Calculations on Ca5InAl2 (I4/mcm) with r2SCAN yield a (ρλ)_max (worst transport axis) of 41.1 ×10⁻¹⁶ Ω m² and a current spin polarization of 18 %. Calculations on FeCaB (P4/nmm) with r2SCAN+rVV10 yield a (ρλ)_max (worst transport axis) of 80.2 ×10⁻¹⁶ Ω m² and a current spin polarization of -58 %. With r2SCAN, we obtain for GaPdHf2 (Amm2) a (ρλ)_max (worst transport axis) of 21.9 ×10⁻¹⁶ Ω m². Calculations on La4SiSe2S (P2/m) with r2SCAN+rVV10 yield a (ρλ)_max (worst transport axis) of 24.6 ×10⁻¹⁶ Ω m². With r2SCAN, we obtain for Zn4Ag4Sc3 (Immm) a (ρλ)_max (worst transport axis) of 31.8 ×10⁻¹⁶ Ω m². With r2SCAN, we obtain for Sc2RhIn8 (P4/mmm) a (ρλ)_max (worst transport axis) of 27.0 ×10⁻¹⁶ Ω m². With r2SCAN, we obtain for In3Pd4Zr2 (P-3m1) a (ρλ)_max (worst transport axis) of 24.5 ×10⁻¹⁶ Ω m². Calculations on Zn5Sc (P6/mmm) with r2SCAN yield a (ρλ)_max (worst transport axis) of 14.1 ×10⁻¹⁶ Ω m². With r2SCAN, we obtain for Pd3LaSb2 (C2/m) a (ρλ)_max (worst transport axis) of 49.6 ×10⁻¹⁶ Ω m². Calculations on Pt4La2As3P (P-4m2) with r2SCAN yield a (ρλ)_max (worst transport axis) of 49.1 ×10⁻¹⁶ Ω m². With r2SCAN, we obtain for SnGaV4 (P4/mmm) a (ρλ)_max (worst transport axis) of 131 ×10⁻¹⁶ Ω m². Calculations on BaPd2In (R-3m) with r2SCAN yield a (ρλ)_max (worst transport axis) of 50.9 ×10⁻¹⁶ Ω m². With r2SCAN, we obtain for Zn3ScY (C2/m) a (ρλ)_max (worst transport axis) of 47.2 ×10⁻¹⁶ Ω m². Calculations on AuAgMg4 (C2/m) with r2SCAN yield a (ρλ)_max (worst transport axis) of 16.1 ×10⁻¹⁶ Ω m². Calculations on PtRh2Zr (P4/mmm) with r2SCAN yield a (ρλ)_max (worst transport axis) of 9.45 ×10⁻¹⁶ Ω m². With r2SCAN, we obtain for ordered Mg0.5Zn0.5Ir (C2/m) a (ρλ)_max (worst transport axis) of 18.3 ×10⁻¹⁶ Ω m². Calculations on GaZnSm (P63/mmc) with r2SCAN yield a (ρλ)_max (worst transport axis) of 36.5 ×10⁻¹⁶ Ω m². Calculations on AgPd6Fe2 (C2/m) with r2SCAN yield a (ρλ)_max (worst transport axis) of 13.4 ×10⁻¹⁶ Ω m² and a current spin polarization of 55 %. With r2SCAN, we obtain for NiCoZr4P2 (Pm) a (ρλ)_max (worst transport axis) of 36.4 ×10⁻¹⁶ Ω m². With r2SCAN, we obtain for In3PtNi2Y3 (P-62m) a (ρλ)_max (worst transport axis) of 20.9 ×10⁻¹⁶ Ω m². Calculations on Y3Fe7B2 (R-3m) with r2SCAN yield a (ρλ)_max (worst transport axis) of 120 ×10⁻¹⁶ Ω m². With r2SCAN+rVV10, we obtain for Ba5Bi2Sb (Pbam) a (ρλ)_max (worst transport axis) of 662 ×10⁻¹⁶ Ω m² and a current spin polarization of 32 %. Calculations on Pd2YCaSi4 (Amm2) with r2SCAN yield a (ρλ)_max (worst transport axis) of 26.3 ×10⁻¹⁶ Ω m². Calculations on MnFeRh4Ga2 (P4/mmm) with r2SCAN yield a (ρλ)_max (worst transport axis) of 29.6 ×10⁻¹⁶ Ω m² and a current spin polarization of 85 %. Calculations on Sn3Ni2Ca (C2/m) with r2SCAN yield a (ρλ)_max (worst transport axis) of 41.2 ×10⁻¹⁶ Ω m². Calculations on Zn3PdTi2 (Fmmm) with r2SCAN yield a (ρλ)_max (worst transport axis) of 30.5 ×10⁻¹⁶ Ω m². With r2SCAN, we obtain for Pb2CsF7 (Cmmm) a (ρλ)_max (worst transport axis) of 72.6 ×10⁻¹⁶ Ω m². With r2SCAN, we obtain for Ir6Ca3P5 (Pmmn) a (ρλ)_max (worst transport axis) of 73.7 ×10⁻¹⁶ Ω m². Calculations on AlTaY (P4/nmm) with r2SCAN yield a (ρλ)_max (worst transport axis) of 82.2 ×10⁻¹⁶ Ω m². Calculations on Rh2La3CaSi6 (P6/mmm) with r2SCAN yield a (ρλ)_max (worst transport axis) of 33.3 ×10⁻¹⁶ Ω m². Calculations on Zr2SrF11 (Ibam) with r2SCAN yield a (ρλ)_max (worst transport axis) of 174 ×10⁻¹⁶ Ω m² and a current spin polarization of -100 %. With r2SCAN, we obtain for ScZrCu (C2/m) a (ρλ)_max (worst transport axis) of 24.2 ×10⁻¹⁶ Ω m² and a current spin polarization of 2 %.